Computed values

r²SCAN predicts that tetragonal Ti₂AuGa₂ (space group P4/mbm) has a D(EF) of 0.40 per eV per atom.